## AsCoO4 (space group C2/m), under 4 GPa
MACE-MPA-0+D3(BJ) (machine-learned potential) results
lowest q = 0 optical phonon frequency ν_opt (minus sign if imaginary): 192.6 cm⁻¹

## Cd2HgMgTe4 (space group Pm)
GGA-PBEsol results
lowest q = 0 optical phonon frequency ν_opt (minus sign if imaginary): 21.47 cm⁻¹

## ZrMo2SiC4 (space group P3m1), -0.5% biaxial strain in the (10-10) plane
r²SCAN results
lowest q = 0 optical phonon frequency ν_opt (minus sign if imaginary): 85.37 cm⁻¹

## S2SeY2 (space group Immm), [010], [100] shear strain component = +2.25%
r²SCAN results
lowest q = 0 optical phonon frequency ν_opt (minus sign if imaginary): 65.31 cm⁻¹